Calculated properties

α-Al$_2$O$_3$ [No. 167], $\mathrm{La_{Al}}$–$\mathrm{C_{Al}}$ center by HSE06 hybrid DFT (remark: C_Al–La_Al(-5) can rearrange into a lower defect; C_Al–La_Al(-5) has rearranged away from the named sites; the host may rearrange around C_Al–La_Al(-5); C_Al–La_Al(-5) may not be converged; the host may rearrange around C_Al(-3)) → binding energy (positive if they attract) (C_Al(-3) + La_Al(0) + 2 e⁻ → C_Al–La_Al(-5)) 3.89 eV
amorphous Al$_{0.58}$Mg$_{0.21}$Ti$_{0.21}$O$_{1.5}$ by r2SCAN+rVV10 (remark: a learned potential made the glass) → mean Born charge (Al) 2.86 e, mean Born charge (Mg) 2.11 e, mean Born charge (O) -1.98 e, mean Born charge (Ti) 4.12 e
trigonal NaCaBiF6 [P3, No. 143] by r2SCAN meta-GGA → field gradient Vzz (Na) 1.41 ×10²¹ V/m², field gradient's asymmetry (Na) 0.00, quadrupole coupling size (Na) 3.54 MHz, highest NQR line (Na) 1.77 MHz, field gradient Vzz (Ca) -0.46 ×10²¹ V/m², field gradient's asymmetry (Ca) 0.00
Rb2ScInTe4 [I-42m] by r2SCAN+rVV10 → electron mass (in the ab plane) 14 m_e, electron mass (along c) 1.1 m_e